First-principles data

Calculations on Ti₃Mg₂ (R-3m) ((0001) plane strained biaxially by -2.4%, remaining dimensions unchanged) with PBEsol yield a magnetic moment of 0.36 μ_B/atom.
Calculations on copper thiochromite (Fd-3m) with r2SCAN yield a magnetic moment of 0.73 μ_B/atom. When it is measured, the saturation moment per atom is 0.657 μB (spinel, 4.5 K).
Calculations on Mg₂Nb₂VO₈ (C2/c) with r²SCAN+U yield a magnetic moment of 0.00 μ_B/atom.
With r2SCAN, we obtain for CoGe₁₅Te₈Se₈ (P1) a magnetic moment of 0.00 μ_B/atom.
With r2SCAN, we obtain for Na₂Si (Fd-3m) a magnetic moment of 0.00 μ_B/atom.
Calculations on CsCuScF6 (Imma) with r2SCAN yield a magnetic moment of 0.00 μ_B/atom.
Calculations on Ba₂Mn₃(SeO₃)₆ (P2₁/c) with r²SCAN+U yield a magnetic moment of 0.00 μ_B/atom.
With revTPSS, we obtain for Cu₃Ni (I4/mmm) (in the Cu₃Al lattice) a magnetic moment of 0.00 μ_B/atom.
With r2SCAN, we obtain for NdInVN₃ (Imm2) (remark: 4f moments left out) a magnetic moment of 0.00 μ_B/atom.
Calculations on manganese orthoarsenate (P2₁/c) with r²SCAN+U yield a magnetic moment of 0.38 μ_B/atom.
With r²SCAN+rVV10, we obtain for Bi3Mn2SbSeS7 (Cm) a magnetic moment of 0.00 μ_B/atom.
With r2SCAN, we obtain for BaAg2Al3 (P6/mmm) a magnetic moment of 0.00 μ_B/atom.
With r²SCAN+rVV10, we obtain for FeCo₄In₅ (P4/mmm) a magnetic moment of 0.62 μ_B/atom.
With PBEsol, we obtain for Nb₄VCo₃N (R-3m) a magnetic moment of 0.00 μ_B/atom.
With HSE06, we obtain for Ge₉Si₈ (R-3m) a magnetic moment of 0.00 μ_B/atom.
Calculations on MgMo3S4 (P-1) with r2SCAN yield a magnetic moment of 0.00 μ_B/atom.